First-principles data

[rev-vdW-DF2] InRhBr6 in #5, nanosheet, 1 layer: cleavage energy = 0.20 J/m2
[r²SCAN+D3(BJ)] bulk Janus 2H-MoSSe, nanosheet, 1 layer: cleavage energy = 0.46 J/m2
[rVV10] Ga2TeSe in #62, nanosheet, 1 layer: cleavage energy = 0.29 J/m2
[PBEsol+D3(BJ)] Te2As2Se in R-3m, sheet, 2 layers: cleavage energy = 0.81 J/m2
[r²SCAN+rVV10] Cu2CrS4 in #111, nanosheet, 2 layers: cleavage energy = 0.34 J/m2
[r²SCAN+D3(BJ)] LaH2Cl in #166, nanosheet, 1 layer: cleavage energy = 0.22 J/m2
[PET-MAD-S 1.6+D3(BJ) (machine-learned potential)] ZrSeHI in #160, nanosheet, 1 layer: cleavage energy = 0.37 J/m2
[r²SCAN+rVV10] ZnTeMoO6 in P21212, sheet, 1 layer: cleavage energy = 0.53 J/m2
[r²SCAN+D3(BJ)] BaRh2F12 in P-1, sheet, 2 layers: cleavage energy = 0.23 J/m2
[r²SCAN+D3(BJ)] WMoS2Te2 in P2/m, sheet, 3 layers: cleavage energy = 0.49 J/m2
[rev-vdW-DF2] PdNb2S6 in C2/m, sheet, 1 layer: cleavage energy = 0.38 J/m2
[r²SCAN+D3(BJ)] AgHS in #39, nanosheet, 2 layers: cleavage energy = 0.34 J/m2